DFT results

r²SCAN gives Zn22Be3S24 (P1) a cell volume V (Z = 1) of 934.4 Å³ and a volume per atom of 19.07 Å³.